CsHoZnSe₃ (Cmcm, orthorhombic) by r2SCAN+rVV10 (remark: 4f moments left out) => magnetic moment 0.0 μB/atom
PdCuPb (P6₃/mmc, hexagonal) by r2SCAN+rVV10 => magnetic moment 0.0 μB/atom
Cs2Li2(O2)(OH)2 (Immm) by r2SCAN => magnetic moment 0.0 μB/atom
ZrVO₃(PO₄) (P3̄, trigonal) by r2SCAN => magnetic moment 0.0 μB/atom
NbOsB (P6̄2m, hexagonal) by r2SCAN => magnetic moment 0.0 μB/atom
LiTaOF4 (C2/m) by r2SCAN+rVV10 => magnetic moment 0.0 μB/atom
LiBa₂AlGe₂ (P4̄m2, tetragonal) by PBE => magnetic moment 0.0 μB/atom
SrThNb₂O₈ (C2, monoclinic) by r2SCAN => magnetic moment 0.0 μB/atom